TiCu5Ga2 (P4/mmm) / r²SCAN / 400–700 nm absorption cross section per volume of a sphere in water in the small-particle limit 11 μm²/μm³ / 700–1350 nm absorption cross section per volume of a sphere in water in the small-particle limit 5.7 μm²/μm³
CaY2HfAs4 (P2/m) / r²SCAN / 400–700 nm absorption cross section per volume of a sphere in water in the small-particle limit 13 μm²/μm³ / 700–1350 nm absorption cross section per volume of a sphere in water in the small-particle limit 4.2 μm²/μm³
NaCeIrH6 (F-43m) / r²SCAN / 400–700 nm absorption cross section per volume of a sphere in water in the small-particle limit 16 μm²/μm³ / 700–1350 nm absorption cross section per volume of a sphere in water in the small-particle limit 14 μm²/μm³
TaV4W5 (P4/mmm) / r²SCAN / 400–700 nm absorption cross section per volume of a sphere in water in the small-particle limit 11 μm²/μm³ / 700–1350 nm absorption cross section per volume of a sphere in water in the small-particle limit 4.7 μm²/μm³
Sr2Pt4SnGe3 (P-4m2) / r²SCAN / 400–700 nm absorption cross section per volume of a sphere in water in the small-particle limit 30 μm²/μm³ / 700–1350 nm absorption cross section per volume of a sphere in water in the small-particle limit 5.0 μm²/μm³
Ti2RhIr5 (Amm2) / r²SCAN / 400–700 nm absorption cross section per volume of a sphere in water in the small-particle limit 6.0 μm²/μm³ / 700–1350 nm absorption cross section per volume of a sphere in water in the small-particle limit 3.4 μm²/μm³
Y2Co2Al (Immm) / r²SCAN / 400–700 nm absorption cross section per volume of a sphere in water in the small-particle limit 17 μm²/μm³ / 700–1350 nm absorption cross section per volume of a sphere in water in the small-particle limit 5.2 μm²/μm³
Zr3Te (P2_1/m) / r²SCAN / 400–700 nm absorption cross section per volume of a sphere in water in the small-particle limit 14 μm²/μm³ / 700–1350 nm absorption cross section per volume of a sphere in water in the small-particle limit 5.2 μm²/μm³
ScIrCuSn (F-43m) / r²SCAN / 400–700 nm absorption cross section per volume of a sphere in water in the small-particle limit 14 μm²/μm³ / 700–1350 nm absorption cross section per volume of a sphere in water in the small-particle limit 7.7 μm²/μm³
Pt6Cu5P (C2/m) / r²SCAN / 400–700 nm absorption cross section per volume of a sphere in water in the small-particle limit 16 μm²/μm³ / 700–1350 nm absorption cross section per volume of a sphere in water in the small-particle limit 5.0 μm²/μm³
ZrNiAl3 (P2_1/m) / r²SCAN / 400–700 nm absorption cross section per volume of a sphere in water in the small-particle limit 12 μm²/μm³ / 700–1350 nm absorption cross section per volume of a sphere in water in the small-particle limit 5.2 μm²/μm³
Mg8InGa2 (P-1) / r²SCAN / 400–700 nm absorption cross section per volume of a sphere in water in the small-particle limit 5.3 μm²/μm³ / 700–1350 nm absorption cross section per volume of a sphere in water in the small-particle limit 1.6 μm²/μm³